Calculated properties

At the GGA-PBEsol level, monoclinic In2Ga2P3Sb in #8 shows a shortest In–neighbor distance in the first coordination shell of 2.490 Å and a first-shell In bond distance (max.) of 2.713 Å.
At the optB88-vdW+SOC level, monoclinic W4Ir3RhCo2 in #5 (remark: doubtful) shows an electronic density of states near the Fermi level (within about 0.2 eV) of 0.900 states/eV per atom.
According to r2SCAN+rVV10, triclinic C7H6CuMo2N4O7 in #2 has a 44 component of the elastic stiffness tensor in Voigt notation of 17.4 GPa, a 55 component of the elastic stiffness tensor in Voigt notation of 36.8 GPa, a 66 component of the elastic stiffness tensor in Voigt notation of 20.5 GPa, a 14 component of the elastic stiffness tensor in Voigt notation of -3.2 GPa, a 15 component of the elastic stiffness tensor in Voigt notation of -18.0 GPa and a 16 component of the elastic stiffness tensor in Voigt notation of 4.7 GPa.
At the r2SCAN+U level, orthorhombic BaNi(SeO3)2 in #62 shows a Ba 5p electron count per atom (filled states) of 6.0, a mean energy of the filled barium 5p states measured from the valence band edge of -10.82 eV, a Ni 3d electron count per atom (filled states) of 8.2, a mean energy of the filled nickel 3d states measured from the valence band edge of -2.34 eV, a Se 4p electron count per atom (filled states) of 2.2 and a mean energy of the filled selenium 4p states measured from the valence band edge of -4.95 eV.
According to a learned potential, harmonic, on a structure that the potential relaxed and DFT didn't, trigonal CrTiSbO6 in #149 has a lowest zone-center optical phonon frequency (MLIP, imaginary shown as negative) of 164 1/cm, a highest zone-centre mode wavenumber from an ML force field neglecting LO/TO splitting of 789 1/cm, a lowest cell-doubling zone-boundary phonon frequency (MLIP, imaginary modes shown as negative) of 115 1/cm, a largest imaginary phonon frequency from a machine-learning potential (given as negative, 0 if none) of 0 1/cm, a maximum phonon frequency (machine-learning potential) of 827 1/cm and a mean phonon frequency ⟨ω⟩ (MLIP) of 428 1/cm.
At the r2SCAN shifted to the HSE06 gap level, monoclinic VAsO4 in #14 shows a direct absorption edge (α = 1 μm⁻¹) of 3.07 eV, a calculated blueshift of the absorption onset from the bandgap of 0.08 eV, a direct absorption edge (α = 10 μm⁻¹) of 3.18 eV, an absorption coefficient at 589 nm from direct transitions of 0.00 per μm and a maximum theoretical PV efficiency for a 0.5-micrometer-thick absorber (direct absorption only) of 3.8 %.
According to r2SCAN+rVV10 shifted to the HSE06 gap, trigonal TmMgInBr6 in #163 (remark: 4f levels left out) has a direct absorption edge (α = 1 μm⁻¹) of 4.11 eV, a calculated blueshift of the absorption onset from the bandgap of 0.24 eV, a direct absorption edge (α = 10 μm⁻¹) of 4.25 eV, an absorption coefficient at 589 nm from direct transitions of 0.00 per μm and a maximum theoretical PV efficiency for a 0.5-micrometer-thick absorber (direct absorption only) of 0.0 %.
At the r2SCAN + spin-orbit coupling level, Nb2Co21B6 in Fm-3m shows a spin magnetization μ₀M of 1.02 T.